First-principles data

DFT-PBEsol run on HfTaGa in Ima2, no. 46 finished: cell volume V (12 atoms) = 211.7 Å³
DFT-r2SCAN run on NaMgAs in P4/nmm, no. 129 finished: cell volume V (6 atoms) = 137.3 Å³
DFT-r2SCAN run on Zr₄ZnAlC₂ in P6̄m2, no. 187 finished: cell volume V = 137.9 Å³, number of atoms in the cell = 8
LAK run on LuZr₃N₄ in Pm3̄m, no. 221 finished: cell volume V = 101.1 Å³, number of atoms in the cell = 8, volume per atom = 12.64 Å³
DFT (LDA) run on MgZnO₂ in P3m1, no. 156 finished: cell volume V = 46.51 Å³, number of formula units Z = 1, volume per atom = 11.63 Å³
DFT-PBE run on TbOs₂SiB in I4mm, no. 107 finished: cell volume V = 152.4 Å³, number of formula units Z = 2
DFT-r2SCAN run on CaYPt₂Cd in C2, no. 5 finished: cell volume V (Z = 2) = 219.0 Å³, volume per atom = 21.90 Å³
PET-OMAD-S (machine-learned potential) run on α-Zr₂N₂S finished: cell volume V (5 atoms) = 71.01 Å³